DFT results

Formula  Space group  observed  Method  Result
potassium hexafluororhenate(IV) (K₂ReF₆)  P-3m1  -  r2SCAN meta-GGA  isochoric heat capacity (50 K) 63.0 J/(mol K); isochoric heat capacity (100 K) 121.5 J/(mol K); isochoric heat capacity (200 K) 171.9 J/(mol K); isochoric heat capacity (298 K) 194.4 J/(mol K); isochoric heat capacity (600 K) 216.0 J/(mol K); isochoric heat capacity (1000 K) 221.4 J/(mol K)
Zn₂Cu  C2/m  Zn2Cu (danbaite, cubic): density = 7.36 g/cm³ (calculated from cell, X-ray)  r2SCAN meta-GGA  energy above hull 28 meV/atom; cohesive energy 2.37 eV/atom; states at Fermi level 0.24 per eV per atom; unenhanced Sommerfeld coefficient 1.68 mJ/(mol K²); density 8.32 g/cm³
ScCoIrSi2  I-4m2  -  r2SCAN meta-GGA  energy above hull 45 meV/atom; cohesive energy 5.93 eV/atom; states at Fermi level 0.43 per eV per atom; unenhanced Sommerfeld coefficient 5.00 mJ/(mol K²); density 8.02 g/cm³; formation energy with spin-orbit coupling -0.880 eV/atom
LaMnSi2  P21/m  -  r2SCAN meta-GGA  energy above hull 22 meV/atom; cohesive energy 4.76 eV/atom; states at Fermi level 0.47 per eV per atom; unenhanced Sommerfeld coefficient 4.40 mJ/(mol K²); density 5.31 g/cm³